First-principles data

r2SCAN gives Ba2Ru2O7 (Ima2) a gain of the lowest order found, collinear or not, over the try's own of 0.0 meV per magnetic atom, a gain of a non-collinear order with the crystal held of 0.0 meV per magnetic atom, a gain of a non-collinear order over the lowest collinear one of 0.0 meV per magnetic atom, a gain of a non-coplanar order over the lowest flat or collinear one of 0.0 meV per magnetic atom, a lead of the lowest order, collinear or not, over parallel spins of 96 meV per magnetic atom and a magnetisation with spins free to turn of 0.00 T.